Simulation summary

[r²SCAN] SrTiPd2 in P4/mmm: free-carrier plasma energy without interband screening = 3.80 eV, minimum unscreened ħω_p over polarizations = 2.58 eV, lowest volume plasmon energy E_p = 10.45 eV, −Re(ε)/Im(ε) at a wavelength of 633 nm = 0.49, solar absorptance of an opaque sample = 43 %, luminous transmittance T_lum for a 10 nm thin film = 38 %
[r²SCAN] HfTiNb in C2/m: free-carrier plasma energy without interband screening = 3.99 eV, minimum unscreened ħω_p over polarizations = 3.10 eV, lowest volume plasmon energy E_p = 13.05 eV, −Re(ε)/Im(ε) at a wavelength of 633 nm = 0.23, solar absorptance of an opaque sample = 37 %, luminous transmittance T_lum for a 10 nm thin film = 24 %
[r²SCAN] Y2HfRh3 in P-3m1: free-carrier plasma energy without interband screening = 4.83 eV, minimum unscreened ħω_p over polarizations = 4.71 eV, lowest volume plasmon energy E_p = 11.66 eV, −Re(ε)/Im(ε) at a wavelength of 633 nm = 0.17, solar absorptance of an opaque sample = 43 %, luminous transmittance T_lum for a 10 nm thin film = 41 %
[r²SCAN] CaCuZn11 in C2/m: free-carrier plasma energy without interband screening = 6.25 eV, minimum unscreened ħω_p over polarizations = 5.72 eV, lowest volume plasmon energy E_p = 11.84 eV, −Re(ε)/Im(ε) at a wavelength of 633 nm = 0.57, solar absorptance of an opaque sample = 24 %, luminous transmittance T_lum for a 10 nm thin film = 15 %
[r²SCAN] Heusler Co2TiSn in Fm-3m: free-carrier plasma energy without interband screening = 2.95 eV, lowest volume plasmon energy E_p = 15.65 eV, solar absorptance of an opaque sample = 50 %, luminous transmittance T_lum for a 10 nm thin film = 11 %, mean interband ε″ (800–2500 nm) = 9.0
[r²SCAN] Mg4In10Ga in I4/m: free-carrier plasma energy without interband screening = 5.67 eV, minimum unscreened ħω_p over polarizations = 4.67 eV, lowest volume plasmon energy E_p = 11.24 eV, −Re(ε)/Im(ε) at a wavelength of 633 nm = 1.7, solar absorptance of an opaque sample = 17 %, luminous transmittance T_lum for a 10 nm thin film = 22 %
[r²SCAN] Hf2Ni2Pt in P4/mbm: free-carrier plasma energy without interband screening = 4.27 eV, minimum unscreened ħω_p over polarizations = 3.49 eV, lowest volume plasmon energy E_p = 14.92 eV, −Re(ε)/Im(ε) at a wavelength of 633 nm = 0.11, solar absorptance of an opaque sample = 42 %, luminous transmittance T_lum for a 10 nm thin film = 31 %
[r²SCAN] LaPdAl6 in P4/mmm: free-carrier plasma energy without interband screening = 4.20 eV, minimum unscreened ħω_p over polarizations = 3.53 eV, lowest volume plasmon energy E_p = 14.48 eV, solar absorptance of an opaque sample = 40 %, luminous transmittance T_lum for a 10 nm thin film = 18 %, width of the hyperbolic region = 0.00 eV
[r²SCAN] Mg4In3 in P63/m: free-carrier plasma energy without interband screening = 6.26 eV, minimum unscreened ħω_p over polarizations = 6.15 eV, lowest volume plasmon energy E_p = 11.34 eV, −Re(ε)/Im(ε) at a wavelength of 633 nm = 2.5, solar absorptance of an opaque sample = 11 %, luminous transmittance T_lum for a 10 nm thin film = 17 %
[r²SCAN+rVV10] PdAsTe4 in P2/m: free-carrier plasma energy without interband screening = 3.45 eV, minimum unscreened ħω_p over polarizations = 3.18 eV, lowest volume plasmon energy E_p = 17.86 eV, −Re(ε)/Im(ε) at a wavelength of 633 nm = 0.05, solar absorptance of an opaque sample = 41 %, luminous transmittance T_lum for a 10 nm thin film = 20 %
[r²SCAN] GdAg2Si2 in I4/mmm: free-carrier plasma energy without interband screening = 4.15 eV, minimum unscreened ħω_p over polarizations = 3.81 eV, lowest volume plasmon energy E_p = 14.76 eV, solar absorptance of an opaque sample = 47 %, luminous transmittance T_lum for a 10 nm thin film = 28 %, width of the hyperbolic region = 0.00 eV
[r²SCAN] Sc6Ir5Al in Immm: free-carrier plasma energy without interband screening = 1.92 eV, minimum unscreened ħω_p over polarizations = 1.33 eV, lowest volume plasmon energy E_p = 13.31 eV, −Re(ε)/Im(ε) at a wavelength of 633 nm = 0.57, solar absorptance of an opaque sample = 39 %, luminous transmittance T_lum for a 10 nm thin film = 41 %